DFT results

According to DFT-r2SCAN, Zr2Mn4P3 (space group P-62m) has a Zr 4d partial density of states at the Fermi level per eV per Zr atom of 0.54, a Mn 3d partial density of states at the Fermi level per eV per Mn atom of 0.56 and a P 3p partial density of states at the Fermi level per eV per P atom of 0.10.
At the DFT-r2SCAN level, TiCu₂Zn₂ (space group #71) shows a Ti 3d partial density of states at the Fermi level per eV per Ti atom of 1.25, a Cu 3d partial density of states at the Fermi level per eV per Cu atom of 0.11 and a Zn 3d partial density of states at the Fermi level per eV per Zn atom of 0.012.
According to DFT-r2SCAN, RuCu4Zn5 (space group Pmmm) has a Ru 4d partial density of states at the Fermi level per eV per Ru atom of 0.61, a Cu 3d partial density of states at the Fermi level per eV per Cu atom of 0.057 and a Zn 3d partial density of states at the Fermi level per eV per Zn atom of 0.009.
At the DFT-r2SCAN level, Nb₃SiS₆ (space group #182) shows a Nb 4d partial density of states at the Fermi level per eV per Nb atom of 0.56, a Si 3p partial density of states at the Fermi level per eV per Si atom of 0.054 and a S 3p partial density of states at the Fermi level per eV per S atom of 0.081.
At the DFT-r2SCAN level, Mg14ZrAl (space group P-6m2) shows a Zr 4d partial density of states at the Fermi level per eV per Zr atom of 1.52 and an Al 3p partial density of states at the Fermi level per eV per Al atom of 0.60.
At the DFT-r2SCAN level, RuRhZnGe (space group F-43m) shows a Ru 4d partial density of states at the Fermi level per eV per Ru atom of 0.53, a Rh 4d partial density of states at the Fermi level per eV per Rh atom of 0.27, a Zn 3d partial density of states at the Fermi level per eV per Zn atom of 0.017, a Ge 4s partial density of states at the Fermi level per eV per Ge atom of 0.048 and a Ge 4p partial density of states at the Fermi level per eV per Ge atom of 0.12.
At the DFT-r2SCAN level, Pd₃ScO₆ (space group #65) shows a Pd 4d partial density of states at the Fermi level per eV per Pd atom of 0.44, a Sc 3d partial density of states at the Fermi level per eV per Sc atom of 0.14 and an O 2p partial density of states at the Fermi level per eV per O atom of 0.14.
At the DFT-r2SCAN level, Sc₆MnRu₅ (space group #71) shows a Sc 3d partial density of states at the Fermi level per eV per Sc atom of 0.51, a Mn 3d partial density of states at the Fermi level per eV per Mn atom of 0.44 and a Ru 4d partial density of states at the Fermi level per eV per Ru atom of 0.36.
At the DFT-r2SCAN level, Sr₂Cu₅Ge₃ (space group #72) shows a Sr 4d partial density of states at the Fermi level per eV per Sr atom of 0.41, a Cu 3d partial density of states at the Fermi level per eV per Cu atom of 0.12, a Ge 4s partial density of states at the Fermi level per eV per Ge atom of 0.035 and a Ge 4p partial density of states at the Fermi level per eV per Ge atom of 0.52.
According to DFT-r2SCAN, FeNi₂Rh₅ (space group #139) has a Fe 3d partial density of states at the Fermi level per eV per Fe atom of 0.32, a Ni 3d partial density of states at the Fermi level per eV per Ni atom of 1.03 and a Rh 4d partial density of states at the Fermi level per eV per Rh atom of 0.93.
At the DFT-r2SCAN level, Y₈As₄S₃ (space group #12) shows an Y 4d partial density of states at the Fermi level per eV per Y atom of 0.71, an As 4s partial density of states at the Fermi level per eV per As atom of 0.003, an As 4p partial density of states at the Fermi level per eV per As atom of 0.086 and a S 3p partial density of states at the Fermi level per eV per S atom of 0.070.
At the DFT-r2SCAN level, Y₃CrAl₃Ge₂ (space group #189) shows an Y 4d partial density of states at the Fermi level per eV per Y atom of 0.29, a Cr 3d partial density of states at the Fermi level per eV per Cr atom of 0.43, an Al 3p partial density of states at the Fermi level per eV per Al atom of 0.099, a Ge 4s partial density of states at the Fermi level per eV per Ge atom of 0.012 and a Ge 4p partial density of states at the Fermi level per eV per Ge atom of 0.068.